Calculated properties

PBEsol predicts that BaAlAs2O8 (space group P-3m1) has a unit cell volume of 176.9 Å³ and a number of atoms in the cell of 12.
r2SCAN+rVV10 gives Sr$_{3}$SnSe$_{4}$ (space group Fmm2, #42) a unit cell volume (32 atoms) of 960.6 Å³.
PBE gives SnSiC$_{2}$ (space group P6$_{3}$mc, #186) a unit cell volume of 106.8 Å³ and a number of formula units Z of 2.
HSE06 predicts that Ir4SiGe (space group Pmn21) has a unit cell volume of 164.1 Å³ and a number of formula units Z of 2.
PET-OMat-S (machine-learned potential) gives SbCu (space group P63/mmc) a unit cell volume (Z = 2) of 78.80 Å³.
RPBE gives WAu (space group Pm-3m, #221) a unit cell volume (Z = 1) of 34.43 Å³.
r2SCAN predicts that Hf$_{3}$Pd (space group Cmcm, #63) has a unit cell volume (16 atoms) of 327.5 Å³ and a volume per atom of 20.47 Å³.
r2SCAN+U predicts that Ca$_{2}$MnF$_{6}$ (space group P-3m1, #164) has a unit cell volume (Z = 1) of 115.0 Å³.
r2SCAN predicts that Rb$_{2}$NaAuO$_{2}$ (space group I4/mmm, #139) has a unit cell volume of 281.8 Å³ and a number of atoms in the cell of 12.
r2SCAN gives Zn2InGa2 (space group I4/mmm) a unit cell volume (10 atoms) of 184.8 Å³ and a volume per atom of 18.48 Å³.
r2SCAN gives WMoO4 (space group Cmmm) a unit cell volume of 131.6 Å³, a number of atoms in the cell of 12 and a volume per atom of 10.96 Å³.
HISS gives SnGe$_{7}$Pb$_{4}$ (space group P3m1, #156) a unit cell volume of 347.1 Å³ and a number of formula units Z of 1.
r2SCAN predicts that BaZn2Si2 (space group I4/mmm) has a unit cell volume of 204.2 Å³ and a number of atoms in the cell of 10.
r2SCAN+SOC gives Hf$_{2}$SnSb$_{3}$ (space group P-4m2, #115) a unit cell volume (Z = 1) of 142.7 Å³.
GFN1-xTB (tight binding) predicts that WZrS$_{4}$ (space group P-6m2, #187) (remark: doubtful: it relaxed to a cell whose proportions differ from the given one's by over 8%) has a unit cell volume (6 atoms) of 114.2 Å³.
PET-OMAD-S+D3(BJ) (machine-learned potential) predicts that In$_{2}$Al$_{2}$P$_{3}$As (space group Amm2, #38) has a unit cell volume (16 atoms) of 364.0 Å³.